IrPd7Pt4 (P-3m1) by r²SCAN -> partial DOS of Ir 5d states at EF per eV and Ir atom 1.58, partial DOS of Pd 4d states at EF per eV and Pd atom 1.46, partial DOS of Pt 5d states at EF per eV and Pt atom 1.44
Ag-Au-Al compound Ag3Au7Al2 (P-1) by r²SCAN -> partial DOS of Ag 4d states at EF per eV and Ag atom 0.044, partial DOS of Au 5d states at EF per eV and Au atom 0.080, partial DOS of Al 3p states at EF per eV and Al atom 0.41